With HSE06, we obtain for InCmO3 (R3c) an average altermagnetic spin splitting (HSE06) of 0.028 eV.